When ordered K2Si0.5Ge0.5As2 in I222, No. 23 is calculated with MACE-MPA-0+D3(BJ) (machine-learned potential), the cell volume (20 atoms) is 586.2 Å³ and the volume per atom is 29.31 Å³.
We ran r2SCAN on Y3Ru4Zn2Sn5 in Immm and found that its unit cell volume (28 atoms) is 563.9 Å³.